DFT results

- GaRuSc (Imma): r2SCAN bulk modulus K 147 GPa